- MgZnCd3Te5 in P1: PET-OMat-S (machine-learned potential) cell volume 345.0 Å³, number of formula units Z 1
- tetragonal BaLa2Cd in P4mm: PET-MAD-S 1.6 (machine-learned potential) cell volume (Z = 1) 148.5 Å³, volume per atom 37.14 Å³
- tetragonal bismuth in P4/nmm: CHGNet 0.3.0 (machine-learned potential) (remark: doubtful) cell volume (2 atoms) 70.54 Å³
- orthorhombic GaScIn2N4 in Cmmm: HSE06 cell volume 183.5 Å³, number of formula units Z 2, volume per atom 11.47 Å³
- hexagonal Zr6VGa2 in P-62m: r2SCAN (remark: doubtful: it relaxed to a cell whose proportions differ from the given one's by over 8%) cell volume (9 atoms) 185.3 Å³
- monoclinic La4Co2Fe2O11 in Pm: r2SCAN cell volume 241.3 Å³, number of formula units Z 1
- Na2La2Sb2O in Imm2: PBE cell volume (14 atoms) 384.5 Å³
- tetragonal ScRhGaAl4 in P4/mmm: PBEsol cell volume (7 atoms) 116.0 Å³
- cubic RuIrGa2 in Fm-3m: LAK cell volume 225.4 Å³, number of atoms in the cell 16
- B2 iron rhodium: r2SCAN cell volume (Z = 1) 26.80 Å³, volume per atom 13.40 Å³
- InGa3Al3P7 in R3m: PBEsol cell volume (hexagonal axes, 42 atoms) 881.6 Å³, volume per atom 20.99 Å³
- hexagonal ordered Cs0.5Rb0.5Se in P-62m: r2SCAN+rVV10 cell volume (12 atoms) 494.0 Å³
- rhombohedral Sn2HgZn2Te5 in R3m: r2SCAN cell volume (hexagonal axes, Z = 3) 1073 Å³
- tetragonal SrAl2PtPb in I4mm: MACE-MPA-0 (machine-learned potential) cell volume (10 atoms) 236.1 Å³, volume per atom 23.61 Å³
- CsCl-type TbMg: r2SCAN cell volume (Z = 1) 54.94 Å³, volume per atom 27.47 Å³
- rhombohedral BaAl2SnO6 in R32: MACE-MPA-0 (machine-learned potential) cell volume (hexagonal axes) 348.8 Å³, number of formula units Z 3
- Hf2Ti3Ge4 in P21/c: PET-OMAD-S (machine-learned potential) cell volume (18 atoms) 295.7 Å³
- LiBS2 in R3m: PBE+D3(BJ) cell volume (hexagonal axes, Z = 3) 175.6 Å³
- tetragonal manganese monoboride in I4_1/amd: optPBE-vdW cell volume (16 atoms) 134.0 Å³
- Ti2GeO in R-3m: HSE06 cell volume (hexagonal axes) 150.4 Å³, number of formula units Z 3
- monoclinic BaLaMnF7 in P2_1/c: HSE06 cell volume (40 atoms) 604.4 Å³
- hexagonal Zr2Mn3Ga in P6_3/mmc: PBEsol cell volume 171.7 Å³, number of atoms in the cell 12
- tetragonal Ca5Zn2Bi in I4/mcm: r2SCAN cell volume 964.8 Å³, number of atoms in the cell 32, volume per atom 30.15 Å³
- RuRh2AgZn4 in I4/mmm: r2SCAN cell volume (16 atoms) 219.4 Å³
- Hf3Si2 in P4/mbm: MS-PBEl cell volume 178.4 Å³, number of atoms in the cell 10
- C15 HfW2 in Fd-3m: PET-OMat-S (machine-learned potential) cell volume (Z = 8) 441.8 Å³
- monoclinic FeAsSb in P2/m: r2SCAN cell volume 105.2 Å³, number of atoms in the cell 6
- La2PNSe4 in P21: r2SCAN+rVV10 cell volume 1876 Å³, number of formula units Z 10, volume per atom 23.45 Å³
- tetragonal Fe5Mn3 in I4/mmm: PBEsol cell volume (Z = 2) 170.9 Å³, volume per atom 10.68 Å³
- bixbyite-type thulium sesquisulfide: optB88-vdW cell volume (80 atoms) 1956 Å³
- hexagonal CsGaSiO4 in P6_3: r2SCAN cell volume 231.4 Å³, number of atoms in the cell 14
- Ga3PAs2 in Cc: GFN1-xTB (tight binding) cell volume 563.3 Å³, number of formula units Z 4, volume per atom 23.47 Å³